| Formula | Space group | Method | Result |
|---|---|---|---|
| hexagonal Al₄IKO₆ | P6/mmm, No. 191 | r2SCAN | conventional cell volume (12 atoms) 246.3 Å³ |
| tetragonal AsB₂P | P4̄m2, No. 115 | HSE06 | conventional cell volume (4 atoms) 50.15 Å³ |
| cubic Ag₃As | Pm3̄m, No. 221 | r2SCAN | conventional cell volume 121.3 Å³; number of atoms in the cell 4; volume per atom 30.34 Å³ |
| tetragonal BiGa₅P₄ | I4̄, No. 82 | r2SCAN+rVV10 | conventional cell volume (Z = 2) 437.6 Å³; volume per atom 21.88 Å³ |
| cubic InN | F4̄3m, No. 216 | PBE+SOC | conventional cell volume (8 atoms) 131.8 Å³ |
| orthorhombic As₂O₅ | P2₁2₁2₁, No. 19 | PBE0 | conventional cell volume 343.0 Å³; number of formula units Z 4 |
| ZrHfO4 | P21/m | PBEsol | conventional cell volume 138.1 Å³; number of formula units Z 2 |
| CuZr | Cm | PBEsol | conventional cell volume 270.3 Å³; number of formula units Z 8; volume per atom 16.89 Å³ |
| tetragonal LaLi₂O₂PrSe₂ | P4mm, No. 99 | r2SCAN | conventional cell volume (8 atoms) 150.8 Å³ |
| orthorhombic AsCo₄La₂Sb₃ | Amm2, No. 38 | PBEsol | conventional cell volume 379.3 Å³; number of formula units Z 2 |
| tetragonal Co₂MnPt | P4/mmm, No. 123 | HISS | conventional cell volume (4 atoms) 55.26 Å³ |
| monoclinic AlO₃Y | P2₁/m, No. 11 | LDA | conventional cell volume (Z = 2) 129.9 Å³; volume per atom 12.99 Å³ |
| Ti5Cu2Ni | I4/mmm | PBEsol | conventional cell volume (Z = 2) 226.9 Å³ |
| hexagonal La2O3 | P-3m1 | PET-OMat-S (machine-learned potential) | conventional cell volume (5 atoms) 82.96 Å³; volume per atom 16.59 Å³ |
| triclinic LiO₄Ti₂ | P1̄, No. 2 | r2SCAN+U | conventional cell volume 149.9 Å³; number of atoms in the cell 14; volume per atom 10.71 Å³ |
| trigonal Cd₂HgSTe₂ | P3m1, No. 156 | PBEsol+D3(BJ) | conventional cell volume 180.0 Å³; number of atoms in the cell 6; volume per atom 30.01 Å³ |
| ScLiSTe | Pmm2 | PBEsol | conventional cell volume (Z = 1) 86.85 Å³; volume per atom 21.71 Å³ |
| MnFe3Zn2Al2 | Fmmm | PBEsol | conventional cell volume (Z = 4) 392.2 Å³ |
| rhombohedral MgO₆WZn₂ | R3, No. 146 | r2SCAN | conventional cell volume (hexagonal axes) 319.3 Å³; number of formula units Z 3 |
| hexagonal close-packed Pd | - | PBE | conventional cell volume 30.78 Å³; number of atoms in the cell 2; volume per atom 15.39 Å³ |
| hexagonal CaCo₅ | P6/mmm, No. 191 | r2SCAN | conventional cell volume 84.00 Å³; number of formula units Z 1 |
| orthorhombic CaZn₃ | Pnma, No. 62 | r2SCAN | conventional cell volume 300.8 Å³; number of atoms in the cell 16 |
| monoclinic CrMn₂NaO₆ | Cm, No. 8 | r2SCAN+rVV10 | conventional cell volume 235.8 Å³; number of formula units Z 2 |
| cubic In₆MgPr | Fm3̄m, No. 225 | r2SCAN+rVV10 | conventional cell volume (32 atoms) 809.9 Å³ |